Calculated properties

Calculations on interstitial Ge in Mg2GeO4 (Fd-3m) with r2SCAN with HSE06 band edges (remark: further charges may be stable) yield a ZPL of the conduction-band-to-defect transition (initial charge state +4) of 2.87 eV, a structural relaxation energy after a defect of charge +4 captures an electron of 1.55 eV, a mean energy of the phonons coupled to electron capture by a center of charge +4 of 34 meV, a classical nonradiative multiphonon (NMP) barrier for electron capture in charge state +4 of 0.28 eV, a peak emission energy Eem for electron capture at charge +4 (if radiative) of 1.32 eV and an emission bandwidth at 300 K for electron capture by a center of charge +4 of 0.71 eV. Calculations on BaLaNi₂Ge₄ (#38) with r2SCAN meta-GGA yield a G-modulus of 46.9 GPa, a Young's modulus of 118 GPa, a Poisson ratio of 0.26, a density of 6.94 g cm⁻³, a bulk modulus (K) of 81.6 GPa and a universal elastic anisotropy index of 0.30. Calculations on Zr(AsO₄)F (#12) with r2SCAN meta-GGA yield an elastic stiffness constant C46 of -3.0 GPa. With r2SCAN+rVV10 with HSE06 band edges, we obtain for an As-on-Se substitution (AsSe) in KAuSe (#63) a number of unpaired electrons per defect of charge +1 of 0.00, a number of unpaired electrons per defect of charge 0 of 1 and a number of unpaired electrons per defect of charge -1 of 0.00. Calculations on VRuFe₄ (#216) (in the TaRuFe₄ lattice) with DFT (PBEsol) (remark: doubtful) yield a density of electronic states g(E) within roughly 0.2 eV on either side of the Fermi level of 1.440 states/eV per atom, a spin polarization near EF of -5.96 % and a highest spin moment of any atom of 1.612 Bohr magnetons. With r2SCAN meta-GGA, we obtain for Ba6Mg7H26 (Immm) a max. polar LO freq. of 1380 cm⁻¹. Calculations on the (100) surface plane of MoCr₄ (#87) (9.7 Å thin film) with DFT (PBEsol) yield an E_vac − EF of 4.4 eV. Calculations on MoPd₂Cu (#139) with r2SCAN-L yield a density of electronic states g(E) within roughly 0.2 eV on either side of the Fermi level of 0.818 states/eV per atom and an average electron speed at the Fermi level of 2.927 10⁵ m/s.